Compound & Symmetry & Method & Formation energy from the elements [eV atom⁻¹] \\
\hline
KC₂Sb & P2₁/m & r2SCAN & -0.24 \\